{"formula": "CrSSe", "sg": "R3m, #160", "xc": "r²SCAN+rVV10", "mean Bader basin volume (Cr) [Å³]": 9.5, "mean Bader basin volume (Se) [Å³]": 25.8, "mean Bader basin volume (S) [Å³]": 23.3}
{"formula": "MgPdY4Zn2", "sg": "R-3m, #166", "xc": "r2SCAN", "mean Bader basin volume (Y) [Å³]": 18.2, "mean Bader basin volume (Mg) [Å³]": 15.2, "mean Bader basin volume (Pd) [Å³]": 32.2, "mean Bader basin volume (Zn) [Å³]": 33.2}
{"formula": "As5Ca3Rh6", "sg": "Pmmn, #59", "xc": "r2SCAN", "mean Bader basin volume (Ca) [Å³]": 12.9, "mean Bader basin volume (Rh) [Å³]": 18.8, "mean Bader basin volume (As) [Å³]": 19.4}
{"formula": "Br8CaSn2Sr", "sg": "P2/m, #10", "xc": "r²SCAN+rVV10", "mean Bader basin volume (Sr) [Å³]": 19.6, "mean Bader basin volume (Ca) [Å³]": 13.9, "mean Bader basin volume (Sn) [Å³]": 23.6, "mean Bader basin volume (Br) [Å³]": 41.1}
{"formula": "Ba6InPdPt", "sg": "P312, #149", "xc": "r2SCAN", "mean Bader basin volume (Ba) [Å³]": 42.6, "mean Bader basin volume (Pd) [Å³]": 48.8, "mean Bader basin volume (Pt) [Å³]": 49.6, "mean Bader basin volume (In) [Å³]": 84.1}
{"formula": "Au4SnSr5", "sg": "P4/mmm, #123", "xc": "r2SCAN", "mean Bader basin volume (Sr) [Å³]": 19.8, "mean Bader basin volume (Au) [Å³]": 36.0, "mean Bader basin volume (Sn) [Å³]": 43.4}
{"formula": "Cd2O6TeZn", "sg": "R3, #146", "xc": "r2SCAN", "mean Bader basin volume (Cd) [Å³]": 14.2, "mean Bader basin volume (Zn) [Å³]": 8.7, "mean Bader basin volume (Te) [Å³]": 8.5, "mean Bader basin volume (O) [Å³]": 12.1}
{"formula": "Mg6RhGa2", "sg": "P-62m", "xc": "r2SCAN", "mean Bader basin volume (Mg) [Å³]": 7.3, "mean Bader basin volume (Rh) [Å³]": 45.5, "mean Bader basin volume (Ga) [Å³]": 39.8}
{"formula": "RbPaV2O8", "sg": "P-3m1", "xc": "r2SCAN", "mean Bader basin volume (Rb) [Å³]": 27.6, "mean Bader basin volume (Pa) [Å³]": 16.0, "mean Bader basin volume (V) [Å³]": 7.9, "mean Bader basin volume (O) [Å³]": 19.2}
{"formula": "SiTa2Ti", "sg": "Cmcm, #63", "xc": "r2SCAN", "mean Bader basin volume (Ti) [Å³]": 11.4, "mean Bader basin volume (Ta) [Å³]": 18.6, "mean Bader basin volume (Si) [Å³]": 18.7}
{"formula": "Ca4Y3ScSe8", "sg": "R-3m", "xc": "r2SCAN", "mean Bader basin volume (Ca) [Å³]": 13.7, "mean Bader basin volume (Y) [Å³]": 16.0, "mean Bader basin volume (Sc) [Å³]": 12.6, "mean Bader basin volume (Se) [Å³]": 34.2}
{"formula": "ZnFe2(AsO4)2(OH)2", "sg": "P21/c", "xc": "r²SCAN+U", "mean Bader basin volume (Zn) [Å³]": 9.0, "mean Bader basin volume (Fe) [Å³]": 7.7, "mean Bader basin volume (H) [Å³]": 1.9, "mean Bader basin volume (As) [Å³]": 7.6, "mean Bader basin volume (O) [Å³]": 14.4}